formula, space group, functional, real part of the dielectric constant at a wavelength of 633 nm, imaginary part of the dielectric function at 633 nm
YAu2Zn, Fm-3m, r²SCAN, -13, 7.7
MgScYLa, "F4̄3m, no. 216", r²SCAN, -4.2, 22
Zr₂YAs₃, "Immm, no. 71", r²SCAN, 5.2, 7.9
Cu₄TlS₃, "P4/mmm, no. 123", r²SCAN, 9.1, 2.8
Mg3Pt2Cu, Cmmm, r²SCAN, -14, 12
AlW4S8, F-43m, r²SCAN, 14, 2.8
Mg4CuIn3, P4/mmm, r²SCAN, -33, 18
SnPtPr, "P6̄2m, no. 189", r²SCAN, 6.6, 25